CuCrO2 (space group Cmcm), neutral Cr vacancy, 32-atom cell / r2SCAN meta-GGA / net spin moment of the cell: 2 μB / largest spin moment on one atom: 2.555 μB